First-principles data

a-SiAlON (30.5 at.% Si, 5.8 at.% Al, 51.6 at.% O and 12.1 at.% N) by a learned potential → ρ 2.475 g/cm^3, number density of atoms 74.223 atoms/nm³, mean coordination of the cations 4.010
O1-NiO2, C_{O} center, in equilibrium with the competing phases the host would decompose into by r2SCAN+rVV10 with HSE06 band edges (remark: further charges may be stable) → E_form at the VBM (q = 0) 9.76 eV, E_form at the VBM (q = -1) 11.56 eV, E_form at the VBM (q = -2) 14.79 eV
BaRh3B2 (P6/mmm), Au_{Rh} center, site fraction 1/18 by DFT-PBEsol → DOS near EF (about ±0.4 eV) 0.357 states/eV per atom
CaNi3P2 (C2/m) by DFT (r2SCAN) → atomic volume 13 Å3/atom
K2Zr(BO3)2 (R-3m), Zr_{K} center, under the most favorable growth conditions for the defect by r2SCAN with HSE06 band edges → E_form at the VBM (q = +3) -5.19 eV, E_form at the VBM (q = +2) -2.63 eV, E_form at the VBM (q = +1) 0.85 eV, E_form at the VBM (q = 0) 5.07 eV, E_form at the VBM (q = -1) 9.97 eV
monoclinic RuP4, temperature: 300 by derived from AMSET without the carriers' screening of phonons (r2SCAN's bands fitted to HSE06's, with spin-orbit coupling), and from the phonons' Boltzmann equation (r2SCAN) → peak p-type ZT at 600 K with the lattice thermal conductivity scaled from 300 K 0.36
Sc3Co2Si3 (Cmcm) by DFT (r2SCAN) → √⟨u_a²⟩ of Sc at 298 K 0.079 Å, rms displacement of Sc along the b axis at 298 K 0.075 Å, root-mean-square displacement of scandium along the c axis at 298 K 0.067 Å, √⟨u_a²⟩ of Co at 298 K 0.065 Å, rms displacement of Co along the b axis at 298 K 0.071 Å, root-mean-square displacement of cobalt along the c axis at 298 K 0.074 Å
La2YCd (P4/mmm) by hybrid DFT (HSE06) → enthalpy of formation -0.1 eV/atom
CdSbS2Cl (Pnma), v_{S} center, Wyckoff 4c, x = 0.24, y = 0.25, z = 0.33, in the chemical potential limit that most favors the defect by r2SCAN with HSE06 band edges → formation energy (EF = Eg/2) 1.12 eV
Ba4Zr3O10 (I4/mmm), v_{Zr}^{0} center, in the zirconium-rich limit, 4e position at fractional coordinates 0, 0, 0.14 by DFT (r2SCAN) → formation enthalpy 15.7 eV
In2GaAlSb4 (P-4m2) by PET-OMat-S+D3(BJ) (machine-learned potential) → enthalpy of formation 0.0 eV/atom
Ba7Al4Si9 (Fmm2) by DFT (r2SCAN) → atomic volume 28 Å3/atom
Ag3(PF6)Br2 (C2/m) by r2SCAN shifted to the HSE06 gap → RI at 589 nm (vibration direction 24° from a) 1.75, refractive index at 589 nm for light polarized along b 1.79, refractive index n for 589 nm light polarised at 26° to the c axis 1.86
LaRhAs (P6_3/mmc) by DFT (r2SCAN) → average Bader charge of La 1.61 e, average Bader charge of Rh -0.79 e, average Bader charge of As -0.82 e
ZrMo6S8 (P1) by DFT (r2SCAN) → mass density 5.39 g/cm^3, cohesive energy 5.17 eV/atom
AcCuTeO6 (P312), strained +2.4% in shear between [11-20] and [0001] by DFT (r2SCAN) → maximum site-projected spin moment 1.030 μ_B, E_strain 1.498 meV per atom, tangential stress 1.454 GPa